KFe3(HPO4)2(H2PO4)F2 in C2/c was studied in r2SCAN+U, where its electrons per atom (filled shells, K 3p) equals 6.0, its band centre from the valence band top (filled shells, K 3p) equals -13.15 eV, its electrons per atom (filled shells, Fe 3d) equals 6.2, its band centre from the valence band top (filled shells, Fe 3d) equals -3.35 eV, its electrons per atom (filled shells, H 1s) equals 0.4 and its band centre from the valence band top (filled shells, H 1s) equals -9.51 eV. Within r²SCAN, Zn3IrLa3 in C2/m is found to have an electrons per atom (filled shells, Zn 3d) of 9.9 and a band centre from the Fermi level (filled shells, Zn 3d) of -7.27 eV. Within r²SCAN, PbLiFrO3 in P2_1/m is found to have an electrons per atom (filled shells, Pb 6s) of 1.0, a band centre from the valence band top (filled shells, Pb 6s) of -6.46 eV, an electrons per atom (filled shells, Pb 6p) of 0.9, a band centre from the valence band top (filled shells, Pb 6p) of -2.69 eV, an electrons per atom (filled shells, O 2p) of 5.1 and a band centre from the valence band top (filled shells, O 2p) of -1.26 eV. SnIn2Sb3 in Cc was studied in r2SCAN+rVV10, where its electrons per atom (filled shells, In 5s) equals 1.2, its band centre from the Fermi level (filled shells, In 5s) equals -6.57 eV, its electrons per atom (filled shells, In 5p) equals 1.8, its electrons per atom (filled shells, Sn 5s) equals 1.6, its band centre from the Fermi level (filled shells, Sn 5s) equals -7.75 eV and its electrons per atom (filled shells, Sn 5p) equals 2.3. Ta3SBr6Cl in P3m1 was studied in r2SCAN+rVV10, where its electrons per atom (filled shells, Ta 5d) equals 3.8, its band centre from the valence band top (filled shells, Ta 5d) equals -2.77 eV, its electrons per atom (filled shells, S 3p) equals 4.3, its band centre from the valence band top (filled shells, S 3p) equals -3.50 eV, its electrons per atom (filled shells, Br 4p) equals 5.2 and its band centre from the valence band top (filled shells, Br 4p) equals -3.92 eV. Within r2SCAN+rVV10, MgCaRaP2 in Cmc2_1 is found to have an electrons per atom (filled shells, P 3p) of 5.0 and a band centre from the valence band top (filled shells, P 3p) of -1.54 eV. Within r²SCAN, MoHf2B6 in P6/mmm is found to have an electrons per atom (filled shells, Hf 5d) of 3.0, a band centre from the Fermi level (filled shells, Hf 5d) of -4.67 eV, an electrons per atom (filled shells, Mo 4d) of 5.0, a band centre from the Fermi level (filled shells, Mo 4d) of -3.76 eV, an electrons per atom (filled shells, B 2p) of 2.5 and a band centre from the Fermi level (filled shells, B 2p) of -5.80 eV. InCuP2Se6 in P-31c was studied in r2SCAN+rVV10, where its electrons per atom (filled shells, Cu 3d) equals 9.8, its band centre from the valence band top (filled shells, Cu 3d) equals -1.39 eV, its electrons per atom (filled shells, In 5s) equals 1.0, its band centre from the valence band top (filled shells, In 5s) equals -6.59 eV, its electrons per atom (filled shells, In 5p) equals 1.6 and its electrons per atom (filled shells, P 3p) equals 3.1. Within r2SCAN+rVV10, Ca3N in P6_3/mcm is found to have an electrons per atom (filled shells, N 2p) of 4.9 and a band centre from the Fermi level (filled shells, N 2p) of -2.58 eV. Within r²SCAN, AgRhCs2H6 in P-3m1 is found to have an electrons per atom (filled shells, H 1s) of 1.3 and a band centre from the valence band top (filled shells, H 1s) of -2.66 eV. Within r2SCAN+rVV10, UCr2Tl2Se6 in C2/m is found to have an electrons per atom (filled shells, Tl 6s) of 1.9, a band centre from the valence band top (filled shells, Tl 6s) of -5.22 eV, an electrons per atom (filled shells, Tl 6p) of 1.0, an electrons per atom (filled shells, Cr 3d) of 4.7, a band centre from the valence band top (filled shells, Cr 3d) of -2.51 eV and an electrons per atom (filled shells, U 6d) of 2.4. Within r2SCAN+rVV10, ThAgTlCl6 in P-31c is found to have an electrons per atom (filled shells, Th 5f) of 0.6, a band centre from the valence band top (filled shells, Th 5f) of -2.15 eV, an electrons per atom (filled shells, Cl 3p) of 5.4 and a band centre from the valence band top (filled shells, Cl 3p) of -2.58 eV.